La2Ag3Sn6 (space group Cmcm) by r²SCAN → E_f -0.43 eV atom⁻¹
HfRuTiSi2 (space group I-4m2) by HSE → E_f -0.78 eV atom⁻¹
Rb2PdF3Br (space group Amm2) by LDA (remark: doubtful: it includes the strain energy of another functional's geometry) → E_f -2.06 eV atom⁻¹
TaWV2C4 (space group C2/m) by LDA (remark: doubtful: it includes the strain energy of another functional's geometry) → E_f -0.36 eV atom⁻¹
Ni5CuIn2 (space group R-3m) by r²SCAN → E_f -0.02 eV atom⁻¹
Y12Ru3In2 (space group I4/mmm) by r²SCAN → E_f -0.38 eV atom⁻¹
Cu3Fe2(SeO3)6 (space group P2_1/c) by r2SCAN+U → E_f -1.03 eV atom⁻¹
Pd2CuAs (space group Fm-3m) by r²SCAN → E_f -0.19 eV atom⁻¹
CsAuHgSe2 (space group Cmme) by GGA-PBEsol → E_f -0.53 eV atom⁻¹
CaAg2C2O6 (space group P-3) by LDA (remark: doubtful: it includes the strain energy of another functional's geometry) → E_f -1.58 eV atom⁻¹
ScRhAuSn (space group I-4m2) by GGA-PBEsol → E_f -0.66 eV atom⁻¹
CoB (space group Pnma) by HSE → E_f -0.11 eV atom⁻¹
HfPdZn4 (space group P4/mmm) by HSE (remark: doubtful: it includes the strain energy of another functional's geometry) → E_f -0.30 eV atom⁻¹
Lu2PSe (space group R-3m) by r2SCAN+rVV10 → E_f -1.93 eV atom⁻¹
Mg3Cd2Sc10Zr2Te21Se3 (space group P3m1), non-spin-polarized by r2SCAN+rVV10 → E_f -1.27 eV atom⁻¹
NbPd6Zn (space group P4/mmm) by HSE (remark: doubtful: it includes the strain energy of another functional's geometry) → E_f -0.58 eV atom⁻¹
ZrPd14Ag (space group P4/mmm) by r²SCAN → E_f -0.24 eV atom⁻¹
Ba2TiS4 (space group Pnma) by r2SCAN+rVV10 → E_f -2.14 eV atom⁻¹
Mg5In6Ga (space group Immm) by r²SCAN → E_f -0.10 eV atom⁻¹
ZrSnSe4 (space group Pmn2_1) by PET-OMat-S (machine-learned potential) (remark: doubtful: it includes the strain energy of another functional's geometry) → E_f -0.78 eV atom⁻¹
Rb3Ta2AsS11 (space group Cc) by RPBE (remark: it relaxed far from the starting structure) → E_f -0.82 eV atom⁻¹
La3RhO6 (space group R-3) by r²SCAN → E_f -2.98 eV atom⁻¹
Am4Ti4O9S4 (space group Cm) by r²SCAN → E_f -2.91 eV atom⁻¹
CaSn4Te5 (space group I4/mmm) by r2SCAN+rVV10 → E_f -0.60 eV atom⁻¹
Co6ZrSi4 (space group P-6m2) by PET-OMat-S (machine-learned potential) → E_f -0.65 eV atom⁻¹
AgInTe0.5S1.5 (space group I-42d), random solid solution by r2SCAN+rVV10 → E_f -0.48 eV atom⁻¹
ScZr2Ni4Ge2Si2 (space group Immm) by r²SCAN → E_f -0.86 eV atom⁻¹
Rb2AgAuCl6 (space group I4/mmm) by r2SCAN+rVV10 → E_f -1.32 eV atom⁻¹
Cr3Ir (space group Pm-3n) by HSEsol → E_f 0.10 eV atom⁻¹
Na2SrWF8 (space group Pmmm) by r2SCAN+U → E_f -3.20 eV atom⁻¹
Cs3NiO2 (space group P4_2/mnm) by r²SCAN → E_f -1.12 eV atom⁻¹
Y2NiO4 (space group I4/mmm) by r²SCAN → E_f -2.92 eV atom⁻¹